Task: estimate the PBEsol+DMFT result for Cr1 Ni3 S2 Se2 in No. 35.
Answer: coefficient of the T-linear term in the electronic heat capacity 32.256 mJ/(mol K²)